DFT results

| crystal | space group | method | vibrational free energy at 50 K [meV per atom] | vibrational free energy at 100 K [meV per atom] | vibrational free energy at 200 K [meV per atom] | vibrational free energy at 298 K [meV per atom] | vibrational free energy at 600 K [meV per atom] | vibrational free energy at 1000 K [meV per atom] |
|---|---|---|---|---|---|---|---|---|
| chalcopyrite-type CuPN2 | - | DFT-r2SCAN | 92 | 90 | 83 | 69 | -3 | -150 |
| ordered Sb2Se0.75S2.25 | P-1, triclinic | r2SCAN+rVV10 | 28 | 22 | -1 | -34 | -181 | -435 |
| lanthanum cobalt manganese oxide La4Co3MnO12 | P-1, triclinic | r2SCAN+U | 58 | 56 | 46 | 28 | -66 | -247 |
| La4O4Se2S | Amm2, orthorhombic | DFT-r2SCAN | 40 | 37 | 21 | -6 | -127 | -346 |
| LaMgSn2 intermetallic | I-42m, tetragonal | DFT-r2SCAN | 20 | 14 | -13 | -52 | -214 | -490 |
| KLi6IrO6 | R-3m | DFT-r2SCAN | 75 | 74 | 68 | 55 | -18 | -170 |
| Ca4NiO6 | R-3c | r2SCAN+U | 62 | 62 | 54 | 39 | -44 | -211 |
| erbium cobalt carbide ErCoC2 | Amm2, orthorhombic | DFT-r2SCAN | 75 | 73 | 63 | 46 | -42 | -212 |
| barium yttrium iron oxide BaYFeO4 | Pnma, orthorhombic | r2SCAN+U | 55 | 53 | 42 | 23 | -75 | -261 |
| copper platinum sulfide CuPtS4 | C2/c, monoclinic | r2SCAN+rVV10 | 43 | 39 | 23 | -3 | -122 | -338 |
| SrSi7P10 | P1, triclinic | DFT-r2SCAN | 56 | 54 | 43 | 23 | -74 | -260 |
| Ba2Cu7As6O24 | P-1, triclinic | DFT-r2SCAN | 69 | 67 | 56 | 38 | -53 | -228 |